1. Rh5V4 (I4/mmm): DFT (r2SCAN) unscreened plasma frequency 2.61 eV, √⟨v_F²⟩ 2.06 ×10⁵ m/s, bulk resistivity × electron mean free path 17.4 ×10⁻¹⁶ Ω m², plasma frequency along the direction where it is lowest 2.31 eV, maximum plasma frequency 3.13 eV, resistivity × MFP along the best axis 13.5 ×10⁻¹⁶ Ω m²
2. Ga2Ir2Ti (Pmmn): DFT (r2SCAN) unscreened plasma frequency 3.51 eV, √⟨v_F²⟩ 4.24 ×10⁵ m/s, bulk resistivity × electron mean free path 17.8 ×10⁻¹⁶ Ω m², plasma frequency along the direction where it is lowest 2.68 eV, maximum plasma frequency 3.90 eV, resistivity × MFP along the best axis 14.9 ×10⁻¹⁶ Ω m²
3. Co2CrMo (P4/mmm): DFT (r2SCAN) unscreened plasma frequency 5.23 eV, √⟨v_F²⟩ 4.52 ×10⁵ m/s, bulk resistivity × electron mean free path 8.67 ×10⁻¹⁶ Ω m², plasma frequency along the direction where it is lowest 4.74 eV, maximum plasma frequency 5.46 eV, resistivity × MFP along the best axis 7.70 ×10⁻¹⁶ Ω m²
4. ZnCo6Fe (P-6m2): DFT (r2SCAN) unscreened plasma frequency 5.31 eV, √⟨v_F²⟩ 3.73 ×10⁵ m/s, bulk resistivity × electron mean free path 9.88 ×10⁻¹⁶ Ω m², plasma frequency along the direction where it is lowest 5.10 eV, maximum plasma frequency 5.70 eV, resistivity × MFP along the best axis 8.47 ×10⁻¹⁶ Ω m²